{"compound": "zircon-type HfSiO4", "system": "complex of substitutional aluminum on the silicon site and substitutional aluminum on the silicon site", "method": "PBE0", "remark": "the host may rearrange around Al_Si–Al_Si(+1)", "binding energy of the complex (positive = bound) for Al_Si^{0} + Al_Si^{1+} -> (Al_Si–Al_Si)^{1+} [eV]": 1.09}